DFT results

Within r2SCAN+U, Pb2MnAlO2(BO3)2 (space group P21/c) is found to have a zz component of the Al electric-field-gradient tensor in its principal axis system of -2.31 ×10²¹ V/m², a η of the EFG at Al of 0.30, an unsigned quadrupole coupling constant (QCC) of Al of 8.20 MHz, a maximum aluminum nuclear quadrupole resonance (NQR) frequency of 2.42 MHz, a zz component of the B electric-field-gradient tensor in its principal axis system of 2.55 ×10²¹ V/m² and a η of the EFG at B of 0.22.
Na2Ce2USe6 (space group C2/m) was studied in r2SCAN+rVV10, where its zz component of the Na electric-field-gradient tensor in its principal axis system equals -0.15 ×10²¹ V/m², its η of the EFG at Na equals 0.31, its unsigned quadrupole coupling constant (QCC) of Na equals 0.378 MHz and its maximum sodium nuclear quadrupole resonance (NQR) frequency equals 0.192 MHz.
Ta3RuAl2C (space group Fd-3m) was studied in r2SCAN, where its zz component of the C electric-field-gradient tensor in its principal axis system equals -0.49 ×10²¹ V/m² and its η of the EFG at C equals 0.00.
Within r2SCAN, SrLa3Ru (space group Cmmm) is found to have a zz component of the Sr electric-field-gradient tensor in its principal axis system of -1.10 ×10²¹ V/m², a η of the EFG at Sr of 0.14, an unsigned quadrupole coupling constant (QCC) of Sr of 8.08 MHz, a maximum strontium nuclear quadrupole resonance (NQR) frequency of 1.34 MHz, a zz component of the Ru electric-field-gradient tensor in its principal axis system of 1.16 ×10²¹ V/m² and a η of the EFG at Ru of 0.17.
Within r2SCAN, CaCu3P2 (space group C2/m) is found to have a zz component of the Ca electric-field-gradient tensor in its principal axis system of -0.62 ×10²¹ V/m², a η of the EFG at Ca of 0.14, an unsigned quadrupole coupling constant (QCC) of Ca of 0.613 MHz and a maximum calcium nuclear quadrupole resonance (NQR) frequency of 0.131 MHz.
CaIrPdSi2 (space group I-4m2) was studied in r2SCAN, where its zz component of the Ca electric-field-gradient tensor in its principal axis system equals -1.23 ×10²¹ V/m², its η of the EFG at Ca equals 0.00, its unsigned quadrupole coupling constant (QCC) of Ca equals 1.21 MHz, its maximum calcium nuclear quadrupole resonance (NQR) frequency equals 0.260 MHz, its zz component of the Pd electric-field-gradient tensor in its principal axis system equals 1.81 ×10²¹ V/m² and its η of the EFG at Pd equals 0.00.
Within r2SCAN, CaLaCuS3 (space group Pnma) is found to have a zz component of the Ca electric-field-gradient tensor in its principal axis system of 1.14 ×10²¹ V/m², a η of the EFG at Ca of 0.65, an unsigned quadrupole coupling constant (QCC) of Ca of 1.13 MHz, a maximum calcium nuclear quadrupole resonance (NQR) frequency of 0.231 MHz, a zz component of the La electric-field-gradient tensor in its principal axis system of -4.87 ×10²¹ V/m² and a η of the EFG at La of 0.69.
Within r2SCAN, Sr12Ga6Al (space group Im-3) is found to have a zz component of the Sr electric-field-gradient tensor in its principal axis system of 4.31 ×10²¹ V/m², a η of the EFG at Sr of 0.32, an unsigned quadrupole coupling constant (QCC) of Sr of 31.8 MHz, a maximum strontium nuclear quadrupole resonance (NQR) frequency of 5.25 MHz, a zz component of the Ga electric-field-gradient tensor in its principal axis system of 5.31 ×10²¹ V/m² and a η of the EFG at Ga of 0.52.
Ta6CrFe5 (space group Cmmm) was studied in r2SCAN, where its zz component of the Cr electric-field-gradient tensor in its principal axis system equals -0.22 ×10²¹ V/m², its η of the EFG at Cr equals 0.72, its unsigned quadrupole coupling constant (QCC) of Cr equals 0.793 MHz and its maximum chromium nuclear quadrupole resonance (NQR) frequency equals 0.429 MHz.
Within r2SCAN, Ti4Nb2Bi (space group C2) is found to have a zz component of the Bi electric-field-gradient tensor in its principal axis system of -12.9 ×10²¹ V/m², a η of the EFG at Bi of 0.88, an unsigned quadrupole coupling constant (QCC) of Bi of 131 MHz and a maximum bismuth nuclear quadrupole resonance (NQR) frequency of 20.4 MHz.
Sr2FeIr (space group R3m) was studied in r2SCAN+rVV10, where its zz component of the Fe electric-field-gradient tensor in its principal axis system equals 0.84 ×10²¹ V/m².
Within r2SCAN, NiPd3Au2 (space group Cmmm) is found to have a zz component of the Ni electric-field-gradient tensor in its principal axis system of 9.36 ×10²¹ V/m², a η of the EFG at Ni of 0.34, an unsigned quadrupole coupling constant (QCC) of Ni of 36.7 MHz and a maximum nickel nuclear quadrupole resonance (NQR) frequency of 18.7 MHz.
Within r2SCAN+rVV10, LaAgBi2 (space group P4/nmm) is found to have a zz component of the La electric-field-gradient tensor in its principal axis system of 2.45 ×10²¹ V/m², a η of the EFG at La of 0.00, an unsigned quadrupole coupling constant (QCC) of La of 12.2 MHz, a maximum lanthanum nuclear quadrupole resonance (NQR) frequency of 2.62 MHz, a zz component of the Ag electric-field-gradient tensor in its principal axis system of -0.35 ×10²¹ V/m² and a η of the EFG at Ag of 0.00.
Within r2SCAN+rVV10, AuBiSb2 (space group C2/m) is found to have a zz component of the Bi electric-field-gradient tensor in its principal axis system of -12.6 ×10²¹ V/m², an unsigned quadrupole coupling constant (QCC) of Bi of 129 MHz, a maximum bismuth nuclear quadrupole resonance (NQR) frequency of 21.4 MHz, a zz component of the Sb electric-field-gradient tensor in its principal axis system of -6.89 ×10²¹ V/m² and a η of the EFG at Sb of 0.15.
Within r2SCAN+U, NiCo2F6 (space group P42/mnm) is found to have a zz component of the Ni electric-field-gradient tensor in its principal axis system of -1.32 ×10²¹ V/m², a η of the EFG at Ni of 0.12, an unsigned quadrupole coupling constant (QCC) of Ni of 5.16 MHz, a maximum nickel nuclear quadrupole resonance (NQR) frequency of 2.59 MHz, a zz component of the Co electric-field-gradient tensor in its principal axis system of -9.89 ×10²¹ V/m² and a η of the EFG at Co of 0.10.
Within r2SCAN+rVV10, Cs2AgAcI6 (space group P-3m1) is found to have a zz component of the Ac electric-field-gradient tensor in its principal axis system of -7.24 ×10²¹ V/m², a η of the EFG at Ac of 0.00, a zz component of the I electric-field-gradient tensor in its principal axis system of 8.75 ×10²¹ V/m², a η of the EFG at I of 0.87, an unsigned quadrupole coupling constant (QCC) of I of 146 MHz and a maximum iodine nuclear quadrupole resonance (NQR) frequency of 39.3 MHz.
Within r2SCAN, Gd2SiO4Te (space group Pbcm) is found to have a zz component of the Si electric-field-gradient tensor in its principal axis system of 2.34 ×10²¹ V/m², a η of the EFG at Si of 0.15, a zz component of the Te electric-field-gradient tensor in its principal axis system of 6.59 ×10²¹ V/m² and a η of the EFG at Te of 0.20.
Na4PaHf3S8 (space group R-3m) was studied in r2SCAN, where its zz component of the Hf electric-field-gradient tensor in its principal axis system equals 4.94 ×10²¹ V/m², its η of the EFG at Hf equals 0.67, its unsigned quadrupole coupling constant (QCC) of Hf equals 402 MHz and its maximum hafnium nuclear quadrupole resonance (NQR) frequency equals 82.1 MHz.
La2BiH3 (space group C2/m) was studied in r2SCAN, where its zz component of the Bi electric-field-gradient tensor in its principal axis system equals 13.0 ×10²¹ V/m², its η of the EFG at Bi equals 0.18, its unsigned quadrupole coupling constant (QCC) of Bi equals 132 MHz and its maximum bismuth nuclear quadrupole resonance (NQR) frequency equals 22.0 MHz.
LaSbO4 (space group I41/a) was studied in r2SCAN, where its zz component of the La electric-field-gradient tensor in its principal axis system equals -2.58 ×10²¹ V/m², its η of the EFG at La equals 0.00, its unsigned quadrupole coupling constant (QCC) of La equals 12.9 MHz, its maximum lanthanum nuclear quadrupole resonance (NQR) frequency equals 2.75 MHz, its zz component of the Sb electric-field-gradient tensor in its principal axis system equals 7.03 ×10²¹ V/m² and its η of the EFG at Sb equals 0.00.
Within r2SCAN, Ni3Pt3Al2 (space group Pmmm) is found to have a zz component of the Al electric-field-gradient tensor in its principal axis system of 0.43 ×10²¹ V/m², an unsigned quadrupole coupling constant (QCC) of Al of 1.52 MHz and a maximum aluminum nuclear quadrupole resonance (NQR) frequency of 0.454 MHz.
ordered Sr0.75Ca0.25Rh2 (space group R3m) was studied in r2SCAN, where its zz component of the Ca electric-field-gradient tensor in its principal axis system equals -0.03 ×10²¹ V/m².
Re7B3 (space group P63mc) was studied in r2SCAN, where its zz component of the B electric-field-gradient tensor in its principal axis system equals -0.58 ×10²¹ V/m², its η of the EFG at B equals 0.69, its unsigned quadrupole coupling constant (QCC) of B equals 0.571 MHz and its maximum boron nuclear quadrupole resonance (NQR) frequency equals 0.307 MHz.
Y2MgPt3Si4 (space group P-4m2) was studied in r2SCAN, where its zz component of the Y electric-field-gradient tensor in its principal axis system equals 3.91 ×10²¹ V/m², its η of the EFG at Y equals 0.10, its zz component of the Mg electric-field-gradient tensor in its principal axis system equals -0.60 ×10²¹ V/m², its η of the EFG at Mg equals 0.00, its unsigned quadrupole coupling constant (QCC) of Mg equals 2.88 MHz and its maximum magnesium nuclear quadrupole resonance (NQR) frequency equals 0.865 MHz.
Within r2SCAN, Pt2PdAl (space group Fmmm) is found to have a zz component of the Pd electric-field-gradient tensor in its principal axis system of 5.00 ×10²¹ V/m², a η of the EFG at Pd of 0.90, an unsigned quadrupole coupling constant (QCC) of Pd of 79.8 MHz, a maximum palladium nuclear quadrupole resonance (NQR) frequency of 21.5 MHz, a zz component of the Al electric-field-gradient tensor in its principal axis system of -1.31 ×10²¹ V/m² and a η of the EFG at Al of 0.41.
SrHgNiF6 (space group P-31c) was studied in r2SCAN+U, where its zz component of the F electric-field-gradient tensor in its principal axis system equals -6.62 ×10²¹ V/m² and its η of the EFG at F equals 0.33.
Within r2SCAN, Ca2MgTaO6 (space group P21/c) is found to have a zz component of the Ca electric-field-gradient tensor in its principal axis system of -1.69 ×10²¹ V/m², a η of the EFG at Ca of 0.33, an unsigned quadrupole coupling constant (QCC) of Ca of 1.67 MHz, a maximum calcium nuclear quadrupole resonance (NQR) frequency of 0.353 MHz, a zz component of the Mg electric-field-gradient tensor in its principal axis system of -0.33 ×10²¹ V/m² and a η of the EFG at Mg of 0.87.
Within r2SCAN, LiAg2CuCl4 (space group Pmn21) is found to have a zz component of the Li electric-field-gradient tensor in its principal axis system of 0.012 ×10²¹ V/m², a η of the EFG at Li of 0.00, an unsigned quadrupole coupling constant (QCC) of Li of 0.012 MHz, a maximum lithium nuclear quadrupole resonance (NQR) frequency of 0.006 MHz, a zz component of the Ag electric-field-gradient tensor in its principal axis system of -3.05 ×10²¹ V/m² and a η of the EFG at Ag of 0.62.
Within r2SCAN+rVV10, RbPbNbSe4 (space group P21/m) is found to have a zz component of the Nb electric-field-gradient tensor in its principal axis system of -3.00 ×10²¹ V/m², a η of the EFG at Nb of 0.62, an unsigned quadrupole coupling constant (QCC) of Nb of 23.2 MHz and a maximum niobium nuclear quadrupole resonance (NQR) frequency of 3.74 MHz.
Fe2SbBr8 (space group C2/m) was studied in r2SCAN+U+rVV10, where its zz component of the Fe electric-field-gradient tensor in its principal axis system equals 12.2 ×10²¹ V/m², its η of the EFG at Fe equals 0.57, its zz component of the Sb electric-field-gradient tensor in its principal axis system equals -3.94 ×10²¹ V/m², its η of the EFG at Sb equals 0.78, its unsigned quadrupole coupling constant (QCC) of Sb equals 51.8 MHz and its maximum antimony nuclear quadrupole resonance (NQR) frequency equals 14.2 MHz.
Within r2SCAN, Fr2NaEuF6 (space group Fm-3m) is found to have a zz component of the F electric-field-gradient tensor in its principal axis system of 1.59 ×10²¹ V/m² and a η of the EFG at F of 0.11.
CaYAg2 (space group P4/mmm) was studied in r2SCAN, where its zz component of the Ag electric-field-gradient tensor in its principal axis system equals -1.04 ×10²¹ V/m² and its η of the EFG at Ag equals 0.00.